Task: estimate the r²SCAN+rVV10 with HSE06 band edges result for a Ti5Si4(001) (P41212) contact on Ba2HfS4(001) (I4/mmm) (remark: this method failed a lab check: a barrier's change between two metals on one substrate).
Answer: electron barrier -0.301 eV and hole barrier 1.92 eV

Task: estimate the r²SCAN with HSE06 band edges result for the Al/ZnTe(001) metal-semiconductor junction (remark: this method failed a lab check: a barrier's change between two contacts on one III–V crystal; this method failed a lab check: a barrier's change between two nitrides or other such compounds on Si or Ge).
Answer: electron barrier 0.83 eV and hole barrier 1.13 eV

Q: What does r²SCAN with HSE06 band edges give for Yb on AlGaAs2(110) (remark: this method failed a lab check: a barrier's change between two contacts on one III–V crystal; this method failed a lab check: a barrier's change between two nitrides or other such compounds on Si or Ge)?
A: The electron barrier is 0.682 eV and the hole barrier is 1.06 eV.

Q: What does r²SCAN+rVV10 with HSE06 band edges give for a Mg(0001) (P63/mmc) contact on CaF2(111) (Fm-3m) (remark: this method failed a lab check: a barrier's change between two metals on one substrate)?
A: The electron barrier is 2.49 eV and the hole barrier is 7.00 eV.

Task: estimate the r²SCAN with HSE06 band edges result for the CaSi/Si(001) metal-semiconductor junction, with W segregated at the interface (remark: this method failed its lab check).
Answer: electron barrier 0.68 eV and hole barrier 0.44 eV

Task: estimate the r²SCAN+rVV10 with HSE06 band edges result for the HfO2(−111) (baddeleyite type)/W(110) interface.
Answer: electron barrier 1.85 eV

Q: What does r²SCAN+rVV10 with HSE06 band edges give for Fm-3m NdSe(100) on Fm-3m Na2O(110) (remark: this method failed a lab check: a barrier's change between two metals on one substrate; 4f levels left out)?
A: The electron barrier is 0.25 eV and the hole barrier is 3.34 eV.

Task: estimate the r²SCAN+rVV10 with HSE06 band edges result for a Cu3Sn(001) (Pmmn) contact on Sr2PdO3(001) (Immm) (remark: this method failed a lab check: a barrier's change between two metals on one substrate).
Answer: electron barrier 0.63 eV and hole barrier 1.40 eV